formula, symmetry, functional, mean atomic volume [A^3/atom]
tetragonal TiNb2CoCu6, P4mm, AM05, 12.9
tetragonal Ca2MgZn3Ga4, P-4m2, r²SCAN, 19.6